monoclinic Ba4Cu8Te3Se5 (Pm) was studied in DFT (PBEsol), where its unit cell volume equals 446.7 Å³ and its number of atoms in the cell equals 20.

monoclinic SrCaZnTeO6 (Cm) was studied in MACE-MPA-0+D3(BJ) (machine-learned potential), where its unit cell volume equals 249.6 Å³, its number of formula units Z equals 2 and its volume per atom equals 12.48 Å³.

Ru2NiGeSi2 (P4/mmm) was studied in DFT (PBEsol), where its unit cell volume equals 74.13 Å³ and its number of atoms in the cell equals 6.

Within hybrid DFT (HSE06), tetragonal LuTi2InC (P4/mmm) is found to have a unit cell volume (5 atoms) of 85.16 Å³ and a volume per atom of 17.03 Å³.

Within DFT (r2SCAN), orthorhombic Ag3PSe4 (Pmn21) is found to have a unit cell volume (Z = 2) of 390.0 Å³ and a volume per atom of 24.38 Å³.

brownmillerite Sr2MnGaO5 was studied in r2SCAN+U, where its unit cell volume (36 atoms) equals 480.6 Å³.

Within r2SCAN+D4, Ga4(NH3)(NH2)Cl9 (P1) is found to have a unit cell volume (Z = 1) of 396.0 Å³.

rhombohedral NaCrSe2 (R-3m) was studied in DFT (LDA), where its unit cell volume (hexagonal axes, Z = 3) equals 235.2 Å³.

Within DFT (PBEsol), tetragonal Sr2Nb5O9 (P4/mmm) is found to have a unit cell volume (Z = 1) of 204.2 Å³.

Within AM05, cubic MgPtAs (F-43m) is found to have a unit cell volume of 220.5 Å³ and a number of atoms in the cell of 12.

cubic Mg2Cd (Fm-3m) was studied in DFT (r2SCAN), where its unit cell volume (12 atoms) equals 301.1 Å³.

tetragonal LiBiO2 (P4mm) was studied in rev-vdW-DF2, where its unit cell volume equals 56.84 Å³ and its number of atoms in the cell equals 4.

Within PET-MAD-S 1.6 (machine-learned potential), trigonal Hg4S2SeTe (P3m1) is found to have a unit cell volume (8 atoms) of 234.2 Å³ and a volume per atom of 29.27 Å³.

tetragonal GePdNi2Si2 (P4mm) was studied in DFT (r2SCAN), where its unit cell volume (6 atoms) equals 80.36 Å³.

cubic CuAl3 (Pm-3m) was studied in optB88-vdW, where its unit cell volume equals 60.84 Å³ and its number of formula units Z equals 1.

Within DFT (r2SCAN), rhombohedral LaGdAl2O6 (R32) is found to have a unit cell volume (hexagonal axes) of 318.9 Å³ and a number of atoms in the cell of 30.

Within r2SCAN+rVV10, orthorhombic Pt2SeS4 (Cmcm) is found to have a unit cell volume (Z = 4) of 560.0 Å³.

Within DFT (PBEsol), monoclinic S (C2/m) is found to have a unit cell volume of 101.4 Å³ and a number of atoms in the cell of 6.

Within DFT (r2SCAN), LiLaTl (P-6m2) is found to have a unit cell volume (Z = 1) of 81.06 Å³ and a volume per atom of 27.02 Å³.

Within DFT (r2SCAN), orthorhombic Mn2Ni2GeSi (Pmc21) is found to have a unit cell volume of 151.0 Å³, a number of atoms in the cell of 12 and a volume per atom of 12.58 Å³.

Within DFT (PBEsol), tetragonal HfMn2Cu3 (P4/mmm) is found to have a unit cell volume of 81.40 Å³ and a number of formula units Z of 1.

hexagonal Ba5As3 (P63/mcm) was studied in DFT (r2SCAN), where its unit cell volume (16 atoms) equals 606.8 Å³.

Within hybrid DFT (HSE06), monoclinic CoFe2Se4 (C2/m) (remark: doubtful) is found to have a unit cell volume of 256.9 Å³ and a number of atoms in the cell of 14.

Within DFT (r2SCAN), BaCuGa (P213) is found to have a unit cell volume (Z = 4) of 307.8 Å³ and a volume per atom of 25.65 Å³.

CePd2In8 (C2/m) was studied in PET-OMat-S (machine-learned potential), where its unit cell volume (22 atoms) equals 532.9 Å³.

Within TPSS, tetragonal TiNi4Al5 (P4/mmm) is found to have a unit cell volume of 126.3 Å³, a number of formula units Z of 1 and a volume per atom of 12.63 Å³.

zinc-blende MgTe was studied in DFT (LDA), where its unit cell volume (8 atoms) equals 260.0 Å³ and its volume per atom equals 32.49 Å³.

Within DFT (r2SCAN), orthorhombic YCuHfS4 (Imma) is found to have a unit cell volume (Z = 4) of 602.6 Å³ and a volume per atom of 21.52 Å³.

Within hybrid DFT (HSE06), monoclinic Ba3NF3 (P21/m) is found to have a unit cell volume of 320.9 Å³, a number of atoms in the cell of 14 and a volume per atom of 22.92 Å³.

monoclinic LuY2Pt (P21/c) was studied in DFT (r2SCAN), where its unit cell volume (16 atoms) equals 433.0 Å³.

Within MACE-MPA-0 (machine-learned potential), orthorhombic Ti4ZnCd (Pmmn) is found to have a unit cell volume (12 atoms) of 207.0 Å³.

Within AM05, In4AlPAs4 (Imm2) is found to have a unit cell volume of 532.2 Å³ and a number of formula units Z of 2.